## Zr$_2$CrIr [Cmmm]
DFT (PBEsol) results
remark: doubtful: it relaxed to a cell whose proportions differ from the given one's by over 8%; another spin order may be lower
total spin moment: 0.84 μB/formula unit

## ZrNiBe [Pnma]
r2SCAN meta-GGA results
magnetic moment: 0.00 μB/formula unit

## TiTa$_2$C$_3$ [P-3m1]
r2SCAN meta-GGA results
total spin moment: 0.00 μB/formula unit

## Ca$_3$ZnCoO$_6$ [R-3c]
r2SCAN+U results
magnetic moment: 0.00 μB per formula unit

## Cu$_2$CdSiTe$_2$S$_2$ [C2]
r2SCANh results
magnetic moment: 0.00 μB/formula unit

## TbN [Fm-3m]
revTPSS results
remark: other calculations of this phase find no net moment
net moment per formula unit: 6.07 μB

## Sr$_7$MgTi$_{12}$O$_{32}$ [Cm]
HSE06 hybrid DFT results
total magnetic moment: 0.00 μB/formula unit

## Sr5CoP4 [P1]
r2SCAN meta-GGA results
remark: the magnetic order is undecided
net magnetic moment: 0.76 μB/formula unit